DFT results

CuGeAsS (#160)
functional: r2SCAN meta-GGA
bulk modulus divided by modulus of rigidity: 1.90
compressional wave velocity: 5.08 km s⁻¹
transverse sound velocity: 2.82 km s⁻¹
average acoustic velocity: 3.14 km s⁻¹
Debye temperature T_D: 344 K
κ_ph,min: 0.81 W/mK

trirutile Ta2ZnO6
functional: r2SCAN meta-GGA
bulk modulus divided by modulus of rigidity: 2.28
compressional wave velocity: 6.24 km s⁻¹
transverse sound velocity: 3.28 km s⁻¹
average acoustic velocity: 3.67 km s⁻¹
Debye temperature T_D: 484 K
κ_ph,min: 1.4 W/mK

Al3CuCa4 (#25)
functional: r2SCAN meta-GGA
remark: metallic, and in good metals electrons carry most of the heat
bulk modulus divided by modulus of rigidity: 1.69
compressional wave velocity: 5.14 km s⁻¹
transverse sound velocity: 2.96 km s⁻¹
average acoustic velocity: 3.28 km s⁻¹
Debye temperature T_D: 325 K
κ_ph,min: 0.68 W/mK

VSc2B6 (#191)
functional: r2SCAN meta-GGA
remark: metallic, and in good metals electrons carry most of the heat
bulk modulus divided by modulus of rigidity: 0.92
compressional wave velocity: 11.2 km s⁻¹
transverse sound velocity: 7.45 km s⁻¹
average acoustic velocity: 8.14 km s⁻¹
Debye temperature T_D: 1156 K
κ_ph,min: 3.3 W/mK

BiInMg6 (#123)
functional: r2SCAN meta-GGA
remark: metallic, and in good metals electrons carry most of the heat
bulk modulus divided by modulus of rigidity: 2.05
compressional wave velocity: 4.15 km s⁻¹
transverse sound velocity: 2.26 km s⁻¹
average acoustic velocity: 2.52 km s⁻¹
Debye temperature T_D: 264 K
κ_ph,min: 0.60 W/mK

V2Bi4O11 (#1)
functional: r2SCAN+rVV10
bulk modulus divided by modulus of rigidity: 1.84
compressional wave velocity: 2.93 km s⁻¹
transverse sound velocity: 1.65 km s⁻¹
average acoustic velocity: 1.83 km s⁻¹
Debye temperature T_D: 212 K
κ_ph,min: 0.53 W/mK

SrMg4Pt (Pmma)
functional: r2SCAN meta-GGA
remark: metallic, and in good metals electrons carry most of the heat
bulk modulus divided by modulus of rigidity: 1.82
compressional wave velocity: 4.07 km s⁻¹
transverse sound velocity: 2.29 km s⁻¹
average acoustic velocity: 2.55 km s⁻¹
Debye temperature T_D: 260 K
κ_ph,min: 0.57 W/mK

Ti2MnBa3O9 (#164)
functional: r2SCAN+U
bulk modulus divided by modulus of rigidity: 1.50
compressional wave velocity: 7.30 km s⁻¹
transverse sound velocity: 4.34 km s⁻¹
average acoustic velocity: 4.80 km s⁻¹
Debye temperature T_D: 617 K
κ_ph,min: 1.7 W/mK

Y5Ge2Sb2 (Cmce)
functional: r2SCAN+rVV10
remark: metallic, and in good metals electrons carry most of the heat
bulk modulus divided by modulus of rigidity: 1.79
compressional wave velocity: 4.52 km s⁻¹
transverse sound velocity: 2.56 km s⁻¹
average acoustic velocity: 2.84 km s⁻¹
Debye temperature T_D: 285 K
κ_ph,min: 0.61 W/mK

HfRhAl (P-62m)
functional: r2SCAN meta-GGA
remark: metallic, and in good metals electrons carry most of the heat
bulk modulus divided by modulus of rigidity: 3.19
compressional wave velocity: 4.83 km s⁻¹
transverse sound velocity: 2.27 km s⁻¹
average acoustic velocity: 2.56 km s⁻¹
Debye temperature T_D: 297 K
κ_ph,min: 0.80 W/mK

Pd2Sr3Sb3 (#63)
functional: r2SCAN+rVV10
remark: metallic, and in good metals electrons carry most of the heat
bulk modulus divided by modulus of rigidity: 1.69
compressional wave velocity: 4.05 km s⁻¹
transverse sound velocity: 2.33 km s⁻¹
average acoustic velocity: 2.59 km s⁻¹
Debye temperature T_D: 258 K
κ_ph,min: 0.54 W/mK

Zr2AgZn2 (P4/mbm)
functional: r2SCAN meta-GGA
remark: metallic, and in good metals electrons carry most of the heat
bulk modulus divided by modulus of rigidity: 2.21
compressional wave velocity: 4.93 km s⁻¹
transverse sound velocity: 2.62 km s⁻¹
average acoustic velocity: 2.93 km s⁻¹
Debye temperature T_D: 331 K
κ_ph,min: 0.81 W/mK

CuSc6Se5 (C2/m)
functional: r2SCAN meta-GGA
remark: metallic, and in good metals electrons carry most of the heat
bulk modulus divided by modulus of rigidity: 1.52
compressional wave velocity: 5.47 km s⁻¹
transverse sound velocity: 3.24 km s⁻¹
average acoustic velocity: 3.59 km s⁻¹
Debye temperature T_D: 391 K
κ_ph,min: 0.89 W/mK

CrPd3Au4 (Immm)
functional: r2SCAN meta-GGA
remark: metallic, and in good metals electrons carry most of the heat
bulk modulus divided by modulus of rigidity: 3.43
compressional wave velocity: 3.86 km s⁻¹
transverse sound velocity: 1.77 km s⁻¹
average acoustic velocity: 1.99 km s⁻¹
Debye temperature T_D: 235 K
κ_ph,min: 0.64 W/mK

Ru2TmSi2 (#139)
functional: r2SCAN meta-GGA
remark: metallic, and in good metals electrons carry most of the heat
bulk modulus divided by modulus of rigidity: 1.99
compressional wave velocity: 5.68 km s⁻¹
transverse sound velocity: 3.12 km s⁻¹
average acoustic velocity: 3.48 km s⁻¹
Debye temperature T_D: 409 K
κ_ph,min: 1.0 W/mK

Zn3BeS4 (P-43m)
functional: r2SCAN meta-GGA
bulk modulus divided by modulus of rigidity: 1.98
compressional wave velocity: 6.03 km s⁻¹
transverse sound velocity: 3.31 km s⁻¹
average acoustic velocity: 3.69 km s⁻¹
Debye temperature T_D: 418 K
κ_ph,min: 1.0 W/mK

Sn6Ir7Zr4 (#229)
functional: r2SCAN meta-GGA
remark: metallic, and in good metals electrons carry most of the heat
bulk modulus divided by modulus of rigidity: 2.06
compressional wave velocity: 4.88 km s⁻¹
transverse sound velocity: 2.65 km s⁻¹
average acoustic velocity: 2.96 km s⁻¹
Debye temperature T_D: 333 K
κ_ph,min: 0.81 W/mK

InGaO2 (R-3m)
functional: r2SCAN meta-GGA
remark: metallic, and in good metals electrons carry most of the heat
bulk modulus divided by modulus of rigidity: 1.88
compressional wave velocity: 6.12 km s⁻¹
transverse sound velocity: 3.41 km s⁻¹
average acoustic velocity: 3.80 km s⁻¹
Debye temperature T_D: 486 K
κ_ph,min: 1.3 W/mK

GaAu2Mg2 (#127)
functional: r2SCAN meta-GGA
remark: metallic, and in good metals electrons carry most of the heat
bulk modulus divided by modulus of rigidity: 3.21
compressional wave velocity: 3.55 km s⁻¹
transverse sound velocity: 1.66 km s⁻¹
average acoustic velocity: 1.87 km s⁻¹
Debye temperature T_D: 211 K
κ_ph,min: 0.55 W/mK

C7H11N3O2S (#2)
functional: r2SCAN+rVV10
bulk modulus divided by modulus of rigidity: 2.20
compressional wave velocity: 4.09 km s⁻¹
transverse sound velocity: 2.18 km s⁻¹
average acoustic velocity: 2.43 km s⁻¹
Debye temperature T_D: 350 K
κ_ph,min: 1.1 W/mK

C6H13O3P (#11)
functional: r2SCAN+rVV10
bulk modulus divided by modulus of rigidity: 2.19
compressional wave velocity: 3.95 km s⁻¹
transverse sound velocity: 2.10 km s⁻¹
average acoustic velocity: 2.35 km s⁻¹
Debye temperature T_D: 348 K
κ_ph,min: 1.1 W/mK

NiPdGaF6 (C2/c)
functional: r2SCAN+U
bulk modulus divided by modulus of rigidity: 3.30
compressional wave velocity: 4.05 km s⁻¹
transverse sound velocity: 1.88 km s⁻¹
average acoustic velocity: 2.12 km s⁻¹
Debye temperature T_D: 266 K
κ_ph,min: 0.77 W/mK

Al2CuCo3Zr2 (#156)
functional: r2SCAN meta-GGA
remark: metallic, and in good metals electrons carry most of the heat
bulk modulus divided by modulus of rigidity: 1.90
compressional wave velocity: 5.86 km s⁻¹
transverse sound velocity: 3.26 km s⁻¹
average acoustic velocity: 3.63 km s⁻¹
Debye temperature T_D: 439 K
κ_ph,min: 1.1 W/mK

PdRhLaSi2 (#119)
functional: r2SCAN meta-GGA
remark: metallic, and in good metals electrons carry most of the heat
bulk modulus divided by modulus of rigidity: 2.91
compressional wave velocity: 4.96 km s⁻¹
transverse sound velocity: 2.41 km s⁻¹
average acoustic velocity: 2.71 km s⁻¹
Debye temperature T_D: 309 K
κ_ph,min: 0.80 W/mK